Task: estimate the HSE06+D3 result for In2Te2S3 [C2/m].
Answer: density 4.722 g/cm³, mean distance to the nearest neighbour 2.595 Å, lattice constant b 3.891 Å, lattice constant c 9.538 Å, β of the conventional cell 124.1 ° and mean distance from the In site to its 4 nearest neighbours 2.573 Å